Computed values

r²SCAN run on GaAlAsP (space group R3m) finished: cell volume (hexagonal axes) = 259.1 Å³, number of formula units Z = 3
PET-MAD-S 1.6 (machine-learned potential) run on InGa2P3 (space group No. 8) finished: cell volume (Z = 4) = 527.9 Å³